With PBEsol, we obtain for As$_{4}$BaFe$_{2}$O$_{14}$ [C2/c] (remark: not the ground state) an average nearest-neighbor distance at the 4-coordinate As site of 1.705 Å.